Computed values

ZnIr<sub>2</sub>Ni<sub>8</sub> (C2/m); r2SCAN; distance to the convex hull 19 meV/atom; E<sub>coh</sub> 4.85 eV per atom; electronic DOS g(E<sub>F</sub>) 0.97 per eV per atom; bare linear specific-heat coefficient γ<sub>b</sub> 25.2 mJ/(mol K²); mass density 12.07 g/cm^3; formation enthalpy with spin-orbit coupling -0.040 eV per atom
Rh<sub>4</sub>Ag<sub>3</sub>CaO<sub>12</sub> (Im-3); r2SCAN; distance to the convex hull 24 meV/atom; E<sub>coh</sub> 4.27 eV per atom; electronic DOS g(E<sub>F</sub>) 0.29 per eV per atom; bare linear specific-heat coefficient γ<sub>b</sub> 13.6 mJ/(mol K²); mass density 7.40 g/cm^3
Zn2GaAl3 (C2/m); r2SCAN; distance to the convex hull 61 meV/atom; E<sub>coh</sub> 2.70 eV per atom; electronic DOS g(E<sub>F</sub>) 0.34 per eV per atom; bare linear specific-heat coefficient γ<sub>b</sub> 4.80 mJ/(mol K²); mass density 4.96 g/cm^3
Ga<sub>2</sub>ZnCa (Cmcm); r2SCAN; distance to the convex hull 74 meV/atom; E<sub>coh</sub> 2.72 eV per atom; electronic DOS g(E<sub>F</sub>) 0.32 per eV per atom; bare linear specific-heat coefficient γ<sub>b</sub> 3.04 mJ/(mol K²); mass density 5.28 g/cm^3
CaIn2Sb (I-4m2); r2SCAN+rVV10; distance to the convex hull 139 meV/atom; E<sub>coh</sub> 3.03 eV per atom; electronic DOS g(E<sub>F</sub>) 0.37 per eV per atom; bare linear specific-heat coefficient γ<sub>b</sub> 3.48 mJ/(mol K²); mass density 6.17 g/cm^3; formation enthalpy with spin-orbit coupling -0.455 eV per atom
AuPd<sub>9</sub>Nb<sub>2</sub> (P4/mmm); r2SCAN; distance to the convex hull 6 meV/atom; E<sub>coh</sub> 4.79 eV per atom; electronic DOS g(E<sub>F</sub>) 0.26 per eV per atom; bare linear specific-heat coefficient γ<sub>b</sub> 7.3 mJ/(mol K²); mass density 12.05 g/cm^3; formation enthalpy with spin-orbit coupling -0.361 eV per atom
MoZr<sub>6</sub>Sb<sub>2</sub> (P-62m); r2SCAN; distance to the convex hull 34 meV/atom; E<sub>coh</sub> 5.48 eV per atom; electronic DOS g(E<sub>F</sub>) 0.62 per eV per atom; bare linear specific-heat coefficient γ<sub>b</sub> 13.05 mJ/(mol K²); mass density 7.43 g/cm^3; formation enthalpy with spin-orbit coupling -0.496 eV per atom
La<sub>6</sub>Si<sub>2</sub>BiTe<sub>3</sub> (C2/m); r2SCAN+rVV10; distance to the convex hull 14 meV/atom; E<sub>coh</sub> 5.21 eV per atom; electronic DOS g(E<sub>F</sub>) 0.24 per eV per atom; bare linear specific-heat coefficient γ<sub>b</sub> 6.8 mJ/(mol K²); mass density 6.15 g/cm^3; formation enthalpy with spin-orbit coupling -1.451 eV per atom
BiRu<sub>2</sub>La<sub>5</sub> (I4/mcm); r2SCAN; distance to the convex hull 46 meV/atom; E<sub>coh</sub> 4.86 eV per atom; electronic DOS g(E<sub>F</sub>) 0.79 per eV per atom; bare linear specific-heat coefficient γ<sub>b</sub> 14.80 mJ/(mol K²); mass density 7.58 g/cm^3; formation enthalpy with spin-orbit coupling -0.534 eV per atom
ZrMoCr4 (F-43m); r2SCAN; distance to the convex hull 277 meV/atom; E<sub>coh</sub> 3.97 eV per atom; electronic DOS g(E<sub>F</sub>) 0.86 per eV per atom; bare linear specific-heat coefficient γ<sub>b</sub> 12.18 mJ/(mol K²); mass density 7.75 g/cm^3
Y<sub>2</sub>Ge<sub>5</sub> (Pmmn); r2SCAN; distance to the convex hull 38 meV/atom; E<sub>coh</sub> 4.50 eV per atom; electronic DOS g(E<sub>F</sub>) 0.33 per eV per atom; bare linear specific-heat coefficient γ<sub>b</sub> 5.53 mJ/(mol K²); mass density 6.10 g/cm^3
Y2NiSb4 (P-4m2); r2SCAN+rVV10; distance to the convex hull 33 meV/atom; E<sub>coh</sub> 4.40 eV per atom; electronic DOS g(E<sub>F</sub>) 0.41 per eV per atom; bare linear specific-heat coefficient γ<sub>b</sub> 6.79 mJ/(mol K²); mass density 6.97 g/cm^3; formation enthalpy with spin-orbit coupling -0.860 eV per atom